Compound; Symmetry; System; Method; Total magnetic moment per atom [Bohr magnetons per atom]; observed
Ni₇Pt₂ intermetallic; P6̄2m; -; BLYP; 0.59; -
Ba₃Fe₂AlO₉ (barium iron aluminum oxide); P3̄m1; -; r2SCAN+U; 0.59; -
Zn₃Al₂S₆ (zinc aluminum sulfide); R3; -; r²SCAN; 0.00; -
UAu2; Cmmm; +3% biaxial strain in the (001) plane, other dimensions held; GGA-PBEsol; 0.00; -
BaMnGe (barium manganese germanide); P4/nmm; under biaxial strain of -1% in the (100) plane; r²SCAN; 1.36; -
CsSc₃Te₄ (cesium scandium telluride); P6₃/mmc; -; r²SCAN; 0.00; -
Fr₂TcF₇ (francium technetium fluoride); C2/c; -; r²SCAN; 0.00; -
MgV₂Te₄ (magnesium vanadium telluride); C2/m; -; HSE; 0.57; -
Ga3S4; P-43m; -; r2SCAN+rVV10; 0.00; -
monostrontium ruthenate (SrRuO₃); I4/mcm; ε_biax = +2.4% in the (100) plane, all other strains zero; r²SCAN; 0.42; unstrained SrRuO3 (Pnma): saturation moment per atom 0.32 μB
BiIn2AsS6; Cm; -; r2SCAN+rVV10; 0.00; -
NiNb7S16; P21/m; -; r2SCAN+rVV10; 0.00; -
Hf₃Zr₂MnGaSb₂; Amm2; AFM, alternating (100) planes; HSE03; 0.00; -
Ir₅Bi intermetallic; P2₁/m; -; r²SCAN; 0.00; -
Ni₂RhGa intermetallic; I4̄m2; -; r²SCAN; 0.40; -
andalusite-type Al₂GeO₅; -; -; r²SCAN; 0.00; -
CsReCl₆ (cesium rhenium chloride); R3̄; -; r2SCAN+rVV10; 0.25; -
1T-VTe2; P-3m1; spins alternating (10-10) planes; HSE06+D3(BJ); 0.00; -
Rb2Mg5B4N8; C2/c; -; r²SCAN; 0.00; -
ScGaSb2; Cmcm; -; r2SCAN+rVV10; 0.00; -
VHf₂S₃Se₃; P3m1; keeping the VPt₂S₃Se₃ lattice; rVV10; 0.12; -
Ni₄Si (nickel silicide); P4/nmm; keeping the Pt₄Si lattice; r²SCAN; 0.32; -
Fe2P2O7; P21/c; -; r2SCAN+U; 0.00; -
MnGa₂TeSe₃; P1; -; r2SCAN+rVV10; 0.00; -